Computed values

r²SCAN+rVV10 gives Ba5 Br6 Ge1 O4 (C2/c) an energy above hull of 0.0 meV/atom, a cohesive energy of 4.89 eV/atom and a density of 4.98 g/cm³.
r²SCAN+U+rVV10 gives LiFe3Cl8 (C2/m) an electrons per atom (filled shells, Fe 3d) of 6.1, a band centre from the valence band top (filled shells, Fe 3d) of -4.45 eV, an electrons per atom (filled shells, Cl 3p) of 5.6 and a band centre from the valence band top (filled shells, Cl 3p) of -2.72 eV.
r2SCAN predicts that Bi2 P2 Pt7 Y1 (I4/mmm) has a field gradient Vzz (Y) of -1.46 ×10²¹ V/m², a field gradient's asymmetry (Y) of 0.00, a field gradient Vzz (Bi) of -27.8 ×10²¹ V/m², a field gradient's asymmetry (Bi) of 0.00, a quadrupole coupling size (Bi) of 284 MHz and a highest NQR line (Bi) of 47.3 MHz.
r2SCAN predicts that K1 O2 Sb1 (C2/c) has a volume of 19 Å³/atom.
r²SCAN+D3(BJ) gives CH<sub>7</sub>Al<sub>3</sub>O (P-1) (lattice parameters set to CH<sub>7</sub>Ga<sub>3</sub>O values) a hole mass (harmonic mean over directions) of 1.189 m_e.
r²SCAN and r²SCAN+rVV10 gives Al2 Se2 Te2 Zn1 (P1) (remark: signs depend on the cell's orientation) a Pockels coefficient (r52) of -2.66 pm/V, a Pockels coefficient (r41) of -2.65 pm/V, a Pockels coefficient (r63) of -2.51 pm/V, a Pockels coefficient (r22) of -0.59 pm/V, a Pockels coefficient (r43) of -0.53 pm/V and a Pockels coefficient (r53) of -0.52 pm/V.
LDA predicts that ordered Rb<sub>0.5</sub>K<sub>1.5</sub>Se (P-4m2) has a hole mass (harmonic mean over directions) of 2.268 m_e.
r2SCAN predicts that Si2 Sn1 Sr5 (I4/mcm) has a bulk modulus of 33 GPa.
WC predicts that ordered Zr<sub>0.5</sub>Ti<sub>0.5</sub>Si<sub>2</sub> (010) (P-1) (d<sub>slab</sub> = 15.1 Å) has a work function of 3.6 eV.
r2SCAN predicts that YCoIn4Ga (P4/mmm) has an interband ε2 (0.5 eV) of 41, an interband ε2 (0.75 eV) of 37, an interband ε2 (1 eV) of 31, an interband ε2 (1.25 eV) of 32, an interband ε2 (1.5 eV) of 27 and an interband ε2 (2 eV) of 37.
r2SCAN predicts that TaCoRh (C2/m) has a lattice constant a of 8.224 Å, a lattice constant b of 3.862 Å, a lattice constant c of 5.343 Å, a density of 13.80 g/cm³, a mean distance to the nearest neighbour of 2.575 Å and a β of the conventional cell of 103.5 °.
r2SCAN predicts that In1 N1 Zr3 (P-1) has an electrons per atom (filled shells, Zr 4d) of 2.9, a band centre from the Fermi level (filled shells, Zr 4d) of -2.01 eV, an electrons per atom (filled shells, In 5s) of 1.1, a band centre from the Fermi level (filled shells, In 5s) of -6.05 eV, an electrons per atom (filled shells, In 5p) of 2.4 and a band centre from the Fermi level (filled shells, In 5p) of -2.52 eV.
HSE06 predicts that Cr1 F6 K2 Mg1 (I4/mmm) has a calculated band gap of 4.3 eV.
HSE06 predicts that a random alloy of ZnSe0.364S0.636 (F-43m) has a calculated band gap with spin-orbit coupling of 2.86 eV, a calculated gap bowing of 0.43 eV and a bowing with spin-orbit coupling of 0.49 eV.
r²SCAN+rVV10 predicts that Cs3 H1 Te1 (Pm-3m) has a formation energy of -0.9 eV/atom.
r2SCAN gives Co14 Ga3 Y2 (R3m) a mean Bader basin volume (Y) of 14.4 Å³, a mean Bader basin volume (Co) of 12.6 Å³ and a mean Bader basin volume (Ga) of 14.8 Å³.
r2SCAN predicts that Ta4 V9 (01-15) (R-3m) has a work function of 3.9 eV.
r2SCAN predicts that Cd1 Cs1 H6 Rh1 (P312) has an electron mass (in the ab plane) of 0.97 m_e and an electron mass (along c) of 2.3 m_e.
r2SCAN gives Au3 Ga2 Sr1 (P6/mmm) a density of states within about 0.2 eV of the Fermi level of 0.424 states/eV per atom, a shear modulus (Hill average) of 28.64 GPa, a Young's modulus (Hill average) of 77.32 GPa, an elastic constant C11 of 108.5 GPa, an elastic constant C12 of 58.34 GPa and an elastic constant C13 of 75.93 GPa.
r²SCAN + SOC gives holes in TiFeRhAl (F-43m) (remark: The undoped crystal's own electrons and holes change the coefficient by 10 μV/K or more up to 10¹⁹ per cm³ at 600 K and up to 10²⁰ at 900 K, and the second set's often at heavier doping and lower temperature too. Those values hang on the gap, and on giving electrons and holes the same relaxation time. HSE06 gives these bands a gap of 1.28 eV) a Seebeck coefficient at 600 K (doping 1e+18 per cm³) of 97 μV/K, a Seebeck coefficient at 600 K (doping 1e+19 per cm³) of 245 μV/K, a Seebeck coefficient at 600 K (doping 1e+20 per cm³) of 194 μV/K and a Seebeck coefficient at 600 K (doping 1e+21 per cm³) of 62 μV/K.
HSE06 predicts that Rh2Al2Si (P-3m1) (remark: without LO-TO splitting) has a highest zone-center phonon frequency of 352 cm-1.
r²SCAN with HSE06 band edges gives a vacant boron site in barium tetrafluoroborate (C2/m) a zero phonon line (hole capture at charge -3) of 5.86 eV, a relaxation energy (hole capture at charge -3) of 1.93 eV, a mean phonon energy (hole capture at charge -3) of 30 meV, a lower bound on the Huang Rhys factor (hole capture at charge -3) of 64.9, a classical barrier to nonradiative capture (hole capture at charge -3) of 2.00 eV and an emission peak if radiative (hole capture at charge -3) of 3.93 eV.
r2SCAN gives Ir1 Pd1 Rh6 (C2/m) an electrons per atom (filled shells, Rh 4d) of 8.1, a band centre from the Fermi level (filled shells, Rh 4d) of -3.08 eV, an electrons per atom (filled shells, Ir 5d) of 7.8, a band centre from the Fermi level (filled shells, Ir 5d) of -3.77 eV, an electrons per atom (filled shells, Pd 4d) of 9.1 and a band centre from the Fermi level (filled shells, Pd 4d) of -3.45 eV.
r2SCAN gives Ge2 Hf1 Ni4 Sc2 Si2 (Immm) an interband ε2 (3 eV) of 14 and an interband ε2 (5 eV) of 10.
r²SCAN+U gives B2 Fe2 K2 O7 (P321) a field gradient Vzz (B) of 2.62 ×10²¹ V/m², a field gradient's asymmetry (B) of 0.01, a quadrupole coupling size (B) of 2.57 MHz and a highest NQR line (B) of 1.28 MHz.
r2SCAN gives SbAs3O9 (Cc) a formation energy of -1.2 eV/atom.
HSE06 predicts that a vacant sulfur site in Cu1 S1 Sc1 Se2 Sr1 (Cmcm) (remark: further charges may be stable) has a transition level above valence band (+2/0) of 0.67 eV and a transition level below conduction band (+2/0) of 0.95 eV.
r²SCAN + SOC predicts that holes in r-BN (R3m) has a Seebeck coefficient at 600 K (doping 1e+18 per cm³) of 761 μV/K, a Seebeck coefficient at 600 K (doping 1e+19 per cm³) of 562 μV/K, a Seebeck coefficient at 600 K (doping 1e+20 per cm³) of 364 μV/K and a Seebeck coefficient at 600 K (doping 1e+21 per cm³) of 168 μV/K.
r2SCAN predicts that Fe2 La3 O10 (C2/m) has a magnetisation of 0.43 T and a spin polarisation at Fermi level of -100 %.
LDA gives a tin atom occupying a gallium lattice site in Ga1 Se2 Te1 Y4 (P2/m) (site fraction 1/4) a density of states within about 0.4 eV of the Fermi level of 0.383 states/eV per atom.
r²SCAN0, of the electrons alone, at long wavelengths predicts that gamma-dicalcium germanate has a birefringence of 0.041 and a refractive index of 1.668.
r²SCAN+rVV10 gives Au1 Ba2 Np1 S5 (Cmc2<sub>1</sub>) a mean Bader basin volume (Ba) of 25.7 Å³, a mean Bader basin volume (Au) of 23.6 Å³, a mean Bader basin volume (Np) of 18.8 Å³ and a mean Bader basin volume (S) of 27.7 Å³.